Simulation summary

[r2SCAN] yttrium cobalt aluminum germanide (Y2Co4AlGe3) [P-4m2]: principal EFG component V_zz at the Y site = 3.13 ×10²¹ V/m², EFG asymmetry parameter η at the Y site = 0.73, principal EFG component V_zz at the Al site = -2.00 ×10²¹ V/m², EFG asymmetry parameter η at the Al site = 0.02, unsigned quadrupole coupling constant (QCC) of Al = 7.08 MHz, highest nuclear quadrupole resonance frequency of aluminum = 2.12 MHz
[r2SCAN] palladium rhodium selenide (Pd2RhSe4) [P-1]: principal EFG component V_zz at the Rh site = 2.98 ×10²¹ V/m², EFG asymmetry parameter η at the Rh site = 0.75
[r2SCAN] molybdenum iron boride [Immm]: principal EFG component V_zz at the B site = -0.27 ×10²¹ V/m², EFG asymmetry parameter η at the B site = 0.63, unsigned quadrupole coupling constant (QCC) of B = 0.265 MHz, highest nuclear quadrupole resonance frequency of boron = 0.141 MHz
[r2SCAN] Ti-Fe-Au compound Ti8FeAu3 [P4/mmm]: principal EFG component V_zz at the Fe site = 0.04 ×10²¹ V/m²
[r2SCAN] RaSrGdBiO6 [C2/c]: principal EFG component V_zz at the Ra site = 5.58 ×10²¹ V/m², EFG asymmetry parameter η at the Ra site = 0.45, principal EFG component V_zz at the Sr site = -7.64 ×10²¹ V/m², EFG asymmetry parameter η at the Sr site = 0.43, unsigned quadrupole coupling constant (QCC) of Sr = 56.4 MHz, highest nuclear quadrupole resonance frequency of strontium = 9.25 MHz
[r²SCAN+rVV10] Na4YbSi2Te6 [C2]: principal EFG component V_zz at the Si site = -2.96 ×10²¹ V/m², EFG asymmetry parameter η at the Si site = 0.07
[r2SCAN] Y2FeIrGa4 [Amm2]: principal EFG component V_zz at the Fe site = 5.51 ×10²¹ V/m², EFG asymmetry parameter η at the Fe site = 0.26
[r2SCAN] Pu-Pd-In compound Pu2Pd2In [P4/mbm]: principal EFG component V_zz at the Pd site = 10.7 ×10²¹ V/m², EFG asymmetry parameter η at the Pd site = 0.66, unsigned quadrupole coupling constant (QCC) of Pd = 171 MHz, highest nuclear quadrupole resonance frequency of palladium = 48.0 MHz, principal EFG component V_zz at the In site = 7.60 ×10²¹ V/m², EFG asymmetry parameter η at the In site = 0.33